KSb5S8 in Pc, no. 7; r2SCAN+rVV10; cell volume 1446 Å³; number of formula units Z 4
PtNiSi2 in P4mm; r2SCAN; cell volume 52.27 Å³; number of atoms in the cell 4
Nb2WCN2 in P3m1; PBEsol; cell volume 63.39 Å³; number of atoms in the cell 6
elpasolite YNaCs2Cl6; PBEsol; cell volume 1210 Å³; number of formula units Z 4
PdAs2 in Pnnm, no. 58; r2SCAN; cell volume 113.0 Å³; number of formula units Z 2; volume per atom 18.83 Å³
TlTi3Zr3Hf in P3m1, no. 156; PBEsol; cell volume (16 atoms) 320.3 Å³
Sn3PbTe2Se2 in Cmmm, no. 65; LDA; cell volume (Z = 2) 457.4 Å³; volume per atom 28.59 Å³
LuNa3I6 in C2, no. 5; r2SCAN+rVV10; cell volume 737.6 Å³; number of atoms in the cell 20
SnAg2Ni2Sb in P4mm, no. 99; LDA; cell volume 97.29 Å³; number of atoms in the cell 6
IrBaGeO6 in P312, no. 149; mBEEF (remark: not the ground state); cell volume 131.2 Å³; number of atoms in the cell 9
AlInAg2O4 in P-3m1, no. 164; r2SCAN; cell volume 102.5 Å³; number of formula units Z 1; volume per atom 12.81 Å³
Al3AuRh2Hf3 in P-62m, no. 189; PBEsol; cell volume (Z = 1) 153.9 Å³
Bi3Sb2S2 in C2/m; PET-OMAD-S (machine-learned potential); cell volume 413.5 Å³; number of atoms in the cell 14
NiCuKF6 in F-43m, no. 216; HSE06; cell volume 472.0 Å³; number of atoms in the cell 36
TiSnBa2O6 in Amm2, no. 38; PBE+U; cell volume (Z = 2) 282.1 Å³
AlIn3Mg12 in P4/mmm, no. 123; r2SCAN; cell volume 349.4 Å³; number of formula units Z 1
Cs2NaAsCl6 in Fm-3m; AM05; cell volume 1197 Å³; number of atoms in the cell 40; volume per atom 29.94 Å³
NiMnC2O6 in R-3, no. 148; PBEsol; cell volume (hexagonal axes) 280.4 Å³; number of formula units Z 3
Ag2Lu in I4/mmm, no. 139; r2SCAN+rVV10; cell volume 118.2 Å³; number of atoms in the cell 6
SiC in P63/mmc, no. 194; GFN1-xTB (tight binding); cell volume 38.25 Å³; number of atoms in the cell 4
AgLaSeTe in R3m, no. 160; PBE+D3(BJ) (remark: doubtful: the cell's symmetry or starting geometry may have kept it from a lower structure); cell volume (hexagonal axes) 329.9 Å³; number of atoms in the cell 12
PbCoCu2Se4 in Fmm2, no. 42; MACE-MPA-0 (machine-learned potential); cell volume (32 atoms) 759.5 Å³; volume per atom 23.74 Å³
BaSrHgSb2 in Cmc21; PET-OMat-S (machine-learned potential); cell volume (Z = 4) 724.7 Å³; volume per atom 36.23 Å³
InIr2Ta2Sb in I-42d, no. 122; r2SCAN; cell volume (Z = 4) 475.0 Å³